Calculated properties

r2SCAN+rVV10 with HSE06 band edges run on anti-Ruddlesden–Popper Ca4Bi2O(001)/CaFe2O4-type SrIn2O4(001) stack finished: hole barrier from Ca4Bi2O into SrIn2O4 = 4.21 eV, electron barrier from SrIn2O4 into Ca4Bi2O = 1.64 eV
r2SCAN+rVV10 run on RbLaSe2 [R-3m, #166] finished: ΔE(VB1–VB2) = 0.00 eV
r2SCAN+rVV10 run on CsCuUTe4 [P2_1/m, #11] finished: volume = 33.3 Å^3/atom
DFT (LDA) run on CuAlBr4 [I-4, #82] finished: frequency of the lowest Γ-point optical mode (negative values denote imaginary frequencies) = 51.70 cm⁻¹
r2SCAN+rVV10 run on NaLiCaCl4 [Imma, #74] finished: energy above the convex hull = 24 meV per atom, energy of cohesion = 3.86 eV/atom, density ρ = 2.10 g/cm3
DFT (r2SCAN) run on Ca3Ni2Ge4 [C2/m, #12] finished: E_f = -0.61 eV/atom
r2SCAN+U run on Ba5Sm8Mn4O21 [I4/m, #87], at 600 K finished: 100 × F_cubic/F_harmonic at classical thermal displacements = 21, percentage of the inverse lifetime of heat-carrying phonons due to four-phonon collisions = 22, off-diagonal contribution to lattice thermal conductivity in percent = 48
DFT (r2SCAN) run on La3Pd4Ge2 [C2/m, #12] finished: volume = 22.9 Å^3/atom
r2SCAN+SOC run on TlCuO [I-4m2] finished: spin-splitting energy ΔE (VB) = 0.00 meV, spin splitting of the conduction band = 64 meV
r2SCAN+rVV10 shifted to the HSE06 gap run on Cs2YScTe4 [P2/m, #10] finished: computed absorption onset energy minus bandgap = 0.66 eV, direct absorption onset at α = 10 μm⁻¹ = 2.56 eV, direct contribution to the absorption coefficient at 589 nm = 0.32 per μm, limiting efficiency of a 0.5-micrometre-thick solar cell based on the direct absorption spectrum = 13.0 %
r2SCAN with HSE06 band edges run on Cu2InAlSe4 [I-42m, #121], substitutional Sn on the In site (Sn_In) finished: unpaired-spin count for q = +1 = 0.00, unpaired-spin count for q = 0 = 1
DFT (r2SCAN) run on YPt2In7 [I4/mmm, #139] finished: volume = 23.2 Å^3/atom
r2SCAN+rVV10 run on Hg8Zn3CoSe12 [P1] finished: magnetic moment per atom = 0.00 μ_B/atom
r2SCAN+rVV10 run on C14H12BF2NO2 [Cc, #9] finished: C 2p electron count per atom (filled states) = 2.7, occupied C 2p band centre relative to the VBM = -5.09 eV, H 1s electron count per atom (filled states) = 0.7, occupied H 1s band centre relative to the VBM = -5.86 eV, B 2p electron count per atom (filled states) = 1.0, occupied B 2p band centre relative to the VBM = -7.40 eV
DFT (PBEsol) run on spinel MgTi2O4 finished: elastic shear modulus = 57 GPa, modulus of elasticity = 155 GPa
DFT (PBEsol) run on YTaN2O [P2_1/c, #14] finished: volume = 12.3 Å^3/atom